DFT results

With r2SCAN, we obtain for TaV2Pt (space group Ama2) a modulus of rigidity (G) of 113 GPa, an elastic modulus of 288 GPa, a Poisson's ratio (μ) of 0.28, a density of 13.2 g/cm3, a bulk modulus −V(∂P/∂V) of 218 GPa and a universal anisotropic index of 0.34.
With r2SCAN, we obtain for orthorhombic BaF$_{3}$ (space group Pmmn) a c$_{v}$ at 298 K of 0.475 J/g·K.
With r²SCAN+rVV10, we obtain for a neutral missing Sb atom (VSb) in tetragonal Cu$_{3}$SbTe$_{4}$ (space group I$\bar{4}$2m) a vacancy-induced change in total magnetic moment of 0.00 μB.
Calculations on tetragonal Tl$_{3}$Ge$_{2}$Cl$_{7}$ (space group I4/mmm) with r²SCAN+rVV10 shifted to the HSE06 gap yield a long-wavelength limit of the optical refractive index n$_{∞}$ of 2.38, an optical dielectric constant of 5.65, a n(589 nm) of 2.55, a birefringence in the long-wavelength limit of 0.122, a birefringence value (Δn) at λ = 589 nm of 0.104 and a threshold energy for direct absorption of 1 per micrometer of 1.71 eV.
With r2SCAN, we obtain for tetragonal Ir$_{3}$Ge (space group I4/mcm) a formation energy per atom of -0.09 eV atom⁻¹.
Calculations on cubic K$_{2}$LiFeCl$_{6}$ (space group Fm$\bar{3}$m) with HSE06 yield a magnitude of the largest Fe magnetic moment within atomic spheres of 4.12 μB.
Calculations on tetragonal LaAgIn$_{2}$ (space group I4/mmm) with r2SCAN yield a N(E$_{F}$) of 0.44 per eV per atom.
Calculations on orthorhombic La$_{2}$InSn (space group Amm2) with r2SCAN yield a D(E$_{F}$) with spin-orbit interaction of 0.52 per eV per atom.
Calculations on orthorhombic strontium stannate (SrSnO$_{3}$) (space group Cmcm) with HSE06 yield a lowest q = 0 optical phonon frequency ν$_{opt}$ (minus sign if imaginary) of 92.94 cm⁻¹.
With PBEsol, we obtain for orthorhombic HoScHg (space group Pnma) (remark: 4f moments left out) a magnetic moment of 0.00 μB per atom.
Experiment gives unstrained Pb3Nb2O8 (phase not stated) a band gap of 2.72 eV. Calculations on Pb3Nb2O8 (space group R-3m) (on the lattice of Ba3Nb2O8) with TASK yield a calculated band gap of 4.62 eV.
With r2SCAN, we obtain for monoclinic Sc$_{6}$Ge$_{2}$TeS$_{3}$ (space group C2/m) a Bader partial charge averaged over Sc sites of 1.62 e, a Bader partial charge averaged over Ge sites of -1.88 e, a Bader partial charge averaged over Te sites of -1.31 e and a Bader partial charge averaged over S sites of -1.55 e.
Calculations on tetragonal Y$_{2}$AgAl (space group P4/mmm) with r2SCAN yield a Bader partial charge averaged over Y sites of 1.48 e, a Bader partial charge averaged over Ag sites of -1.46 e and a Bader partial charge averaged over Al sites of -1.51 e.
Calculations on cubic Pr$_{3}$Cu$_{3}$Sb$_{4}$ (space group I$\bar{4}$3d) with r2SCAN yield a ratio of bulk modulus to shear modulus of 1.50, a longitudinal sound velocity of 4.33 km/s, a transverse acoustic velocity of 2.58 km/s, a Debye-averaged speed of sound of 2.85 km/s, a Debye characteristic temperature of 296 K and a minimum phonon thermal conductivity of 0.64 W m-1 K-1.
With r2SCAN, we obtain for tetragonal Nb$_{2}$Pt$_{9}$Ag (space group P4/mmm) a ρλ along the worst axis of 23.2 ×10⁻¹⁶ Ω m².
Calculations on Ta substituting for Ca in Ca6YSe8 (space group I4/mmm) (1 in 12) with r²SCAN+SOC yield an electronic density of states near the Fermi level (within about 0.4 eV) of 0.210 states/eV per atom.
Calculations on monoclinic ZrNbSi$_{2}$ (space group P2$_{1}$/m) with r²SCAN+SOC yield a formation energy per atom of -0.78 eV atom⁻¹.
Calculations on rhombohedral calcium thioaluminate (CaAl$_{2}$S$_{4}$) (space group R$\bar{3}$m) with LDA yield a volume per atom of 21.3 Å³ per atom.
Calculations on monoclinic Ti$_{2}$CoAl$_{5}$ (space group C2/m) with PBEsol yield a volume per atom of 14.8 Å³ per atom.
Calculations on monoclinic C$_{12}$H$_{8}$FeN$_{4}$S$_{2}$ (space group C2/c) with r²SCAN+rVV10 yield a density of states effective mass of holes of 9.5 m_0, a 300 K effective density of valence-band states N$_{V}$ of 7.3e+20 per cm³ and a ΔE(VB1–VB2) of 0.00 eV.
Calculations on monoclinic Y$_{6}$GeAs$_{3}$S$_{2}$ (space group C2/m) with r2SCAN yield an interband contribution to ε$_{2}$ at 3 eV of 8.4 and an interband contribution to ε$_{2}$ at 5 eV of 8.0.
With r2SCAN, we obtain for orthorhombic CaLaSn$_{2}$ (space group Amm2) an EFG V$_{zz}$ (Ca) of 0.25 ×10²¹ V/m², an asymmetry parameter η of the Ca EFG tensor of 0.04, an unsigned quadrupole coupling constant (QCC) of Ca of 0.246 MHz, a highest nuclear quadrupole resonance frequency of calcium of 0.053 MHz, an EFG V$_{zz}$ (La) of -5.09 ×10²¹ V/m² and an asymmetry parameter η of the La EFG tensor of 0.33.
Calculations on Cmcm Ca$_{3}$VN$_{3}$(001) grown on F$\bar{4}$3m AlAs(110) with r²SCAN+rVV10 with HSE06 band edges yield a valence band offset E$_{v}$(Ca$_{3}$VN$_{3}$) − E$_{v}$(AlAs) of 0.0242 eV and a conduction band offset E$_{c}$(Ca$_{3}$VN$_{3}$) − E$_{c}$(AlAs) of -0.0485 eV.
With r²SCAN+U+rVV10, we obtain for trigonal KSnVCl$_{6}$ (space group P312) a valence-band hole effective mass within the ab plane of 1.4 m_0 and a c-axis hole effective mass of 3.7 m_0.